Calculated properties

trigonal Hf2N2S (P-3m1, no. 164) was studied in GGA-PBEsol, where its lowest q = 0 optical phonon frequency ν_opt (minus sign if imaginary) equals 120.4 cm-1, its directionally averaged lattice thermal conductivity κ_L at room temperature equals 13.80 W/(m·K), its phonon thermal conductivity perpendicular to the c-axis at room temperature equals 16.49 W/(m·K), its c-axis phonon thermal conductivity κ_ph at room temperature equals 8.414 W/(m·K) and its lattice thermal conductivity (κ_xx + κ_yy + κ_zz)/3 at room temperature with one isotope per element equals 14.01 W/(m·K).